Simulation summary

We ran r2SCAN on TiWB2 [Amm2] (remark: metallic, and in good metals electrons carry most of the heat) and found that its Wiedemann–Franz estimate of κe at room temperature is 59 W/(m·K), its B/G ratio is 1.23, its longitudinal sound velocity is 7.73 km s⁻¹, its transverse sound velocity is 4.83 km s⁻¹, its average elastic wave velocity vm is 5.32 km s⁻¹, its T_Debye is 729 K and its minimal lattice thermal conductivity (k_min) is 2.1 W/(m·K).
We ran r2SCAN+rVV10 with HSE06 band edges on a hydrogen vacancy in benchrotrene (C9H6CrO3) [No. 11] (4f site at (0.47, 0.14, 0.86), in equilibrium with the decomposition phases) (remark: further charges may be stable) and found that its formation energy with the Fermi level at midgap is 2.36 eV.
We ran PBEsol on Ag2Ru5 [No. 139] and found that its minimum optical phonon frequency ω_min at the Γ point (imaginary modes negative) is 74.17 cm⁻¹.
We ran r2SCAN+SOC on LiCu3 [No. 221] (remark: doubtful: the k-mesh, or the interpolation on it, may be too coarse) and found that its average DOS within approximately ±0.2 eV of the Fermi level is 0.331 states/eV per atom and its avg. Fermi velocity vF is 7.747 10⁵ m/s.
When inverse spinel dizinc stannate [No. 74] (at 300 kelvin) is calculated with r2SCAN, the wavenumber below which vibrational modes carry 50% of the heat current is 57 cm⁻¹ and the wavenumber below which vibrational modes carry 90% of the heat current is 136 cm⁻¹.
When Lu2TaNbO8 [P-1] (2 + 2 superlattice) is calculated with PBEsol, the mean electronic dielectric constant ε∞ is 4.954 and the static refractive index n(0) averaged over directions is 2.226.
When NpSbBr6 [No. 5] is calculated with r2SCAN+rVV10, the mh* along c is 30 m0.
We ran r2SCAN+rVV10 shifted to the HSE06 gap on SrLu2Se4 [No. 62] and found that its computed energy difference ΔE (absorption onset minus band gap) is 0.89 eV, its direct absorption edge (α = 10 μm⁻¹) is 3.67 eV, its 589 nm absorption coefficient due to k-conserving transitions is 0.00 per μm and its theoretical maximum power conversion efficiency of a 0.5 μm thick solar cell from direct absorption is 4.4 %.
When Sc4Au2In5 [No. 10] is calculated with r2SCAN, the elastic modulus c46 is 2.3 GPa.
When YMg9Cu2 [No. 141] is calculated with r2SCAN, the plasma energy is 3.54 eV, the RMS Fermi velocity is 5.06 ×10⁵ m/s, the bulk resistivity × electron mean free path is 22.1 ×10⁻¹⁶ Ω m², the smallest principal plasma frequency is 2.99 eV, the Drude plasma energy (maximum over directions) is 3.79 eV and the ρ × λ (best axis) is 19.5 ×10⁻¹⁶ Ω m².
We ran r2SCAN on NaCaBiF6 [No. 143] and found that its volume is 12.8 A^3/atom.
When Zr3CoAl2C [No. 227] is calculated with r2SCAN (remark: metallic, and in good metals electrons carry most of the heat), the B/G ratio is 1.53, the longitudinal sound velocity is 7.08 km s⁻¹, the transverse sound velocity is 4.19 km s⁻¹, the average elastic wave velocity vm is 4.64 km s⁻¹, the T_Debye is 551 K and the minimal lattice thermal conductivity (k_min) is 1.4 W/(m·K).
When AmIrIn [No. 189] is calculated with r2SCAN, the plasma energy is 1.62 eV, the RMS Fermi velocity is 1.72 ×10⁵ m/s, the bulk resistivity × electron mean free path is 35.1 ×10⁻¹⁶ Ω m², the smallest principal plasma frequency is 1.60 eV, the Drude plasma energy (maximum over directions) is 1.64 eV and the ρ × λ (best axis) is 33.8 ×10⁻¹⁶ Ω m².
When Te2O3F2 [No. 2] is calculated with r2SCAN+rVV10, the average on-site harmonic force constant for tellurium is 407 N/m, the average on-site harmonic force constant for oxygen is 214 N/m and the average on-site harmonic force constant for fluorine is 110 N/m.
When Li2TaN2F [No. 164] is calculated with optB86b-vdW, the crystal density is 6.76 g/cc and the E_compound − E_competing phases is 46 meV atom⁻¹.
When Ag3NbSe2S2 [No. 35] is calculated with r2SCAN + SOC, the intrinsic Seebeck coefficient along the a axis at 900 K is 453 μV/K, the b-axis Seebeck coefficient αb (undoped, T = 900 K) is 551 μV/K and the Seebeck coefficient along c at zero doping and T = 900 K is 477 μV/K.
We ran r2SCAN+rVV10 on Na2B14P2O5N14H2 [No. 2] and found that its volume is 10.3 A^3/atom.
When Ag6(AsF6)F6 [No. 148] is calculated with r2SCAN, the computed VBM-to-CBM gap of the insulating spin channel is 1.45 eV.
We ran r2SCAN on RbZnBP2O8 [P-1] and found that its Zn quadrupolar coupling constant CQ (absolute value) is 3.81 MHz, its highest pure quadrupole resonance frequency of zinc is 1.06 MHz, its EFG tensor eigenvalue Vzz for B is 0.135 ×10²¹ V/m², its boron electric field gradient (EFG) asymmetry parameter is 0.56, its B quadrupolar coupling constant CQ (absolute value) is 0.132 MHz and its highest pure quadrupole resonance frequency of boron is 0.069 MHz.
We ran r2SCAN+rVV10 on C6H16N2S4W [No. 2] and found that its 2p orbital population per N atom (occupied states) is 3.9, its VBM-referenced center of mass of the occupied N 2p partial DOS is -8.30 eV, its 1s orbital population per H atom (occupied states) is 0.6, its VBM-referenced center of mass of the occupied H 1s partial DOS is -6.28 eV, its 5d orbital population per W atom (occupied states) is 4.6 and its VBM-referenced center of mass of the occupied W 5d partial DOS is -2.84 eV.
When ordered AgAl0.5Ga0.5O2 [No. 10] is calculated with SCAN (remark: doubtful), the hole effective mass (harmonic mean over directions) is 0.774 m0.
We ran HSE06 on NaNiCl4 [No. 2] and found that its max. abs. magnetic moment per Ni atom (within atomic spheres) is 1.12 μ_B and its max. abs. magnetic moment per Cl atom (within atomic spheres) is 0.10 μ_B.
We ran r2SCAN on Na2UTeO7 [No. 40] and found that its energy above the convex hull is 0.0 meV atom⁻¹, its cohesive energy per atom is 4.96 eV atom⁻¹, its crystal density is 5.89 g/cc and its heat of formation with spin-orbit effects included is -2.258 eV atom⁻¹.
We ran HSE06+D3 on In3Al3Se2Te4 [No. 8] (+1% (001) biaxial strain) and found that its computed Eg^dir is 1.938 eV, its strain-induced change in total energy is 0.869 meV atom⁻¹ and its average in-plane normal stress (+ tensile, − compressive) is 0.418 GPa.